| crystal | symmetry | system | theory | result |
|---|---|---|---|---|
| HgCd3S2Te2 | P3m1, No. 156 | +2% uniaxial strain along [0001], other dimensions held | MACE-MPA-0 (machine-learned potential) | energy relative to the unstrained cell 2.524 meV/atom; uniaxial stress, positive in tension 1.268 GPa |
| InSbSe2 | R-3m, No. 166 | holes in the valence band | HSE06+SOC | highest power factor over relaxation time (with a coefficient of at least 100 microvolt per K, 600 K) 86 ×10¹⁰ W/(m K² s) |
| rock-salt MgS | Fm-3m | N on S's site | r2SCAN with HSE06 band edges | unpaired electrons (charge +2) 1; unpaired electrons (charge +1) 0.00; unpaired electrons (charge 0) 1; unpaired electrons (charge -1) 0.00 |
| ZrCrSc2S6 | R3, No. 146 | - | r2SCAN | site moments (Cr) 3.24 μB; site moments (Zr) 0.17 μB |